WNiIr2 (Pmmm)
functional: r2SCAN
resistivity times mean free path along worst axis: 13.6 ×10⁻¹⁶ Ω m²
spin polarisation of current: 11 %

FeNi2PdPt (P2_1/m, monoclinic)
functional: r2SCAN
resistivity times mean free path along worst axis: 12.5 ×10⁻¹⁶ Ω m²
spin polarisation of current: 72 %